Calculated properties

## TaMo (No. 67)
r2SCAN+SOC results
unit cell volume (8 atoms): 133.8 Å³

## Ba2SrMoO6 (No. 225)
r2SCAN meta-GGA results
cell volume (Z = 4): 635.2 Å³

## Ga6B (No. 193)
r2SCAN meta-GGA results
unit-cell volume (Z = 2): 246.5 Å³

## Fe6CoPd (No. 123)
r2SCAN meta-GGA results
unit cell volume (Z = 1): 97.36 Å³
volume per atom: 12.17 Å³

## MnIn (P6/mmm)
r2SCAN meta-GGA results
volume of the unit cell (Z = 3): 127.9 Å³
volume per atom: 21.31 Å³

## Nb4CrCuB4 (No. 83)
MACE-MPA-0 (machine-learned potential) results
unit cell volume (Z = 1): 114.9 Å³

## SrCaSn2O6 (Pmn21)
SevenNet-0 (machine-learned potential) results
volume of the conventional unit cell: 266.8 Å³
number of atoms in the cell: 20

## ordered In0.6Ga0.4As (No. 5)
r2SCAN meta-GGA results
conventional cell volume: 520.7 Å³
number of atoms in the cell: 20
volume per atom: 26.04 Å³

## YAgIn2 (No. 123)
r2SCAN meta-GGA results
volume of the unit cell (4 atoms): 92.52 Å³

## ScSeF (No. 186)
HSE06 hybrid DFT results
cell volume: 106.7 Å³
number of atoms in the cell: 6

## Na3ZrF6 (No. 12)
r2SCAN meta-GGA results
unit cell volume: 282.2 Å³
number of atoms in the cell: 20

## Bi4Te5 (C2/m)
r2SCAN+rVV10 results
unit cell volume (90 atoms): 3153 Å³

## LuY7Ta24N48 (Cm)
r2SCANh results
cell volume V: 1803 Å³
number of atoms in the cell: 160

## tetragonal BiCoO3 (P4mm)
r2SCAN meta-GGA results
unit cell volume: 65.55 Å³
number of formula units Z: 1

## Y2Co2In (No. 71)
r2SCAN meta-GGA results
cell volume V (10 atoms): 206.1 Å³
volume per atom: 20.61 Å³

## Ti3NbMoGe3 (No. 99)
r2SCAN meta-GGA results
cell volume (8 atoms): 130.4 Å³

## Ag2LiRhH6 (Fm-3m)
DFT-LDA results
unit-cell volume (Z = 4): 323.3 Å³

## NbRhPtPd (No. 119)
DFT (PBEsol) results
volume of the unit cell (8 atoms): 119.0 Å³

## La3Fe8B6 (Fmmm)
r2SCAN meta-GGA results
volume of the unit cell (Z = 4): 869.0 Å³
volume per atom: 12.78 Å³

## Tm2Pd2In (No. 127)
DFT (PBEsol) results
unit cell volume: 212.1 Å³
number of atoms in the cell: 10
volume per atom: 21.21 Å³

## Nb (Pm-3n)
DFT (PBEsol) results
cell volume (8 atoms): 143.0 Å³

## In4SbBi3 (No. 38)
DFT (PBEsol) results
cell volume: 461.7 Å³
number of atoms in the cell: 16

## VWS2Se2 (No. 187)
PBE+D3(BJ) results
unit cell volume (6 atoms): 108.5 Å³
volume per atom: 18.08 Å³

## Y6Pd2LiAg3 (I4mm)
DFT-LDA results
volume of the conventional unit cell: 514.4 Å³
number of atoms in the cell: 24

## RbAgTe (No. 129)
HSE06 hybrid DFT results
cell volume (Z = 2): 200.2 Å³

## ZnScN (No. 129)
r2SCAN meta-GGA results
unit cell volume (6 atoms): 74.70 Å³

## SnSi2O6 (No. 5)
MACE-MPA-0 (machine-learned potential) results
volume of the conventional unit cell: 268.1 Å³
number of formula units Z: 2

## Sc5TiP6 (No. 12)
r2SCAN meta-GGA results
unit cell volume (Z = 2): 435.1 Å³

## SbSe2 (C2/m)
PBEsol+D3(BJ) results
unit cell volume: 579.8 Å³
number of atoms in the cell: 24
volume per atom: 24.16 Å³

## CdScSe2 (No. 166)
DFT-LDA results
unit cell volume (hexagonal axes, Z = 3): 255.3 Å³
volume per atom: 21.28 Å³

## SrBi2NbO6 (No. 146)
r2SCAN meta-GGA results
unit cell volume (hexagonal axes, 30 atoms): 460.0 Å³

## Pb2TiRuO6 (No. 123)
SevenNet-0 (machine-learned potential) results
unit cell volume: 125.6 Å³
number of atoms in the cell: 10